DFT results

With r²SCAN, we obtain for ZnBeSe₂ (110) (#122) a NH₃ adsorption energy (r2SCAN) of -1.49 eV.